Computed values

Fe4IrIn5 [P4/mmm] | GGA-PBEsol (remark: another spin order may be lower) | magnetic moment 7.9 μB per formula unit
Na3Mn2PdO6 [C2/m] | PBE+U (remark: another spin order may be lower) | total spin moment 9.0 μB/formula unit
Cs2Ag2CrS4 [Fddd] | r2SCAN+rVV10 (remark: the magnetic order is undecided) | magnetic moment 2.00 μB per formula unit
CoAu2Ni2 [I4mm] | r²SCAN (remark: another spin order may be lower) | total spin moment 3.04 μB/formula unit
La3Fe5SiO14 [P3] | PBE+U (remark: another spin order may be lower) | net magnetic moment 4.99 μB per formula unit
PbSnS2 [P2_1/m] | r2SCAN+rVV10 | total spin moment 0.00 μB per formula unit
Co5WSi4 [P4/mmm] | HSE12s (remark: another spin order may be lower) | total spin moment 6.52 μB per formula unit
K2ClF [R-3m] | r2SCAN+rVV10 | net magnetic moment 0.00 μB/formula unit
URh3B [Pm-3m] | r²SCAN | net moment 2.13 μB/formula unit
Ti5MnSb2 [I4/mcm] | GGA-PBE | total spin moment 0.50 μB per formula unit
EuSc22HfTe12S24 [Pmm2] | r2SCAN+rVV10 (remark: the magnetic order is undecided) | net magnetic moment 7.00 μB per formula unit
TlYSe2 [P-3m1] | HSE06+D3 | total magnetic moment 0.00 μB per formula unit
NpO2(SeO3) [P2_1/m] | r2SCAN+rVV10 | total magnetic moment per formula unit 0.00 μB
V4SSe6Te [Cm] | rev-vdW-DF2 (remark: another spin order may be lower) | total magnetic moment per formula unit 3.47 μ_B
K2NiTiS4 [C2/c] | r2SCAN+rVV10 | net magnetic moment 0.00 μB per formula unit
Li9Sm3Hg4 [C2] | r²SCAN (remark: 4f moments left out) | magnetic moment 0.00 μB/formula unit
Zr3C2N [I4/mmm] | r²SCAN | net magnetic moment 0.00 μB per formula unit
TiSn9O20 [C2/m] | HSE | net magnetic moment 0.00 μB per formula unit
LiVF3 [R-3] | PBE+U | total spin moment 0.00 μB/formula unit
B2CO [I-4m2] | r²SCAN | net moment 0.00 μB/formula unit
LiLaAl4Si4 [P-3m1] | r²SCAN | magnetic moment 0.00 μB per formula unit
NaMnF3 [Pm-3m] | TPSS | magnetic moment 0.00 μB per formula unit
LiCd4Bi3 [R-3m] | r²SCAN | total spin moment per formula unit 0.00 μB
Li2BaSi [Pmmn] | r2SCAN+rVV10 | total magnetic moment per formula unit 0.00 μ_B